DFT results

When CB electrons in Nb<sub>6</sub>Ba<sub>3</sub>Si<sub>4</sub>O<sub>26</sub> (space group P-62m, hexagonal) is calculated with r2SCAN+SOC, the Seebeck coefficient at 600 K (doping 1e+18 per cm³) is -678 μV/K, the Seebeck coefficient at 600 K (doping 1e+19 per cm³) is -479 μV/K, the Seebeck coefficient at 600 K (doping 1e+20 per cm³) is -280 μV/K and the Seebeck coefficient at 600 K (doping 1e+21 per cm³) is -80 μV/K.
When Ni<sub>3</sub>Nb<sub>2</sub>Mg (space group P4/mmm, tetragonal) (using the MgNb<sub>2</sub>Ir<sub>3</sub> cell parameters) is calculated with PET-OMat-S (machine-learned potential), the lowest optical phonon at the zone centre (negative if imaginary) is 68.46 cm⁻¹.
We ran r2SCAN on Er<sub>2</sub>Si<sub>2</sub>O<sub>7</sub> (space group C2/m, monoclinic) and found that its vibrational free energy (50 K) is 83 meV/atom, its vibrational free energy (100 K) is 82 meV/atom, its vibrational free energy (200 K) is 73 meV/atom, its vibrational free energy (298 K) is 59 meV/atom, its vibrational free energy (600 K) is -20 meV/atom and its vibrational free energy (1000 K) is -176 meV/atom.
We ran r2SCAN on RuYSi (space group Pnma, orthorhombic) and found that its formation energy is -0.87 eV per atom.